crystal	space group	system	method	remark	highest phonon wavenumber at q = 0 (without LO–TO splitting) [cm-1]
In₄P₆N₁₂S	Cm, no. 8	-	r²SCAN	without LO-TO splitting	1259
MgIrSb	F-43m	-	PBEsol	without LO-TO splitting	260
thallium copper indium chloride (TlCu₂InCl₆)	R-3, no. 148	-	HSE06	without LO-TO splitting	280
lutetium lead bromide (Lu₂PbBr₂)	R-3m, no. 166	-	rVV10	without LO-TO splitting	145
Zn5HgO6	C2/m	-	MACE-MPA-0 (machine-learned potential)	without LO-TO splitting	486
CaFeOSe	Cmc2₁, no. 36	-	r²SCAN	without LO-TO splitting	568
AgHg2GaTe4	I-42m	+2.4% biaxial strain in the (001) plane, other dimensions held	PET-OMAD-S+D3(BJ) (machine-learned potential)	without LO-TO splitting	190
gold cadmium arsenide (AuCdAs)	P3m1, no. 156	-	PBEsol	without LO-TO splitting	144
Ni5InTe	P4/mmm	-	MACE-MPA-0 (machine-learned potential)	without LO-TO splitting	222
BaAg₂GeS₄	I222, no. 23	-	r²SCAN	without LO-TO splitting	384
francium yttrium selenide (FrYSe₂)	R-3m, no. 166	+0.8% uniaxial deformation along [11-20]	r²SCAN	without LO-TO splitting	201
C49 ZrSi₂	-	-	PET-OMat-S (machine-learned potential)	without LO-TO splitting	422
Ca₂NiTeO₆	P2₁/c, no. 14	-	r2SCAN+U	without LO-TO splitting	716
GdOH	R-3m, no. 166	-	MACE-MPA-0 (machine-learned potential)	without LO-TO splitting	1112
ordered Hg₀.₅Cd₀.₅S	Cm, no. 8	-	PET-OMat-S (machine-learned potential)	without LO-TO splitting	276
In4Al2P3Sb3	P3m1	-1.6% uniaxial strain along [11-20]	MACE-MPA-0 (machine-learned potential)	without LO-TO splitting	400
C6H2F4	P21/c	at 6 GPa	rVV10	without LO-TO splitting	3232
C3H6N8O	P21/c	at 4 GPa	r2SCAN+D3(BJ)	without LO-TO splitting	3477
iron tantalum oxide (FeTaO₄)	P2/c, no. 13	-	r2SCAN+U	without LO-TO splitting	822
W	P6/mmm, no. 191	-	PBEsol	without LO-TO splitting	178
Ti-Cu-Al compound Ti₄CuAl₃	P4/mmm, no. 123	-	MACE-MPA-0 (machine-learned potential)	without LO-TO splitting	299
manganese chromium oxide (Mn₅CrO₈)	C2/m, no. 12	-	r2SCAN+U	without LO-TO splitting	642
orthorhombic RuB₂	-	(100)-plane biaxial strain: -0.5%	PBEsol	without LO-TO splitting	839
Ti-In compound Ti₂In	Cmcm, no. 63	ε_biax = -2.25% in the (001) plane, all other strains zero	r²SCAN	without LO-TO splitting	298
rubidium barium arsenide (RbBaAs)	F-43m, no. 216	-	PBEsol	without LO-TO splitting	115
MgHg2ZnTe4	P3m1	+1.12% shear strain between [11-20] and [0001]	HSE06	without LO-TO splitting	261
thortveitite-type Cd₂As₂O₇	-	-	HSE06	without LO-TO splitting	965
AtCl₃	Cmc2₁, no. 36	[100], [001] shear strain component = +5.4%	PET-MAD-S 1.6+D3(BJ) (machine-learned potential)	doubtful: it relaxed to a cell whose proportions differ from the given one's by over 8%; without LO-TO splitting	304
Pb₂Zn₃STe₄	R3m, no. 160	-	r²SCAN	without LO-TO splitting	245
LaLuCu₂O₂Se₂	P4mm, no. 99	(100)-plane biaxial strain: +1%	PBEsol	without LO-TO splitting	488
cesium gold sulfide (CsAuS)	Cmcm, no. 63	-	r²SCAN	without LO-TO splitting	327
ordered Mg₀.₇₅Cd₀.₂₅Te	P-4m2, no. 115	-	r2SCAN+rVV10	without LO-TO splitting	286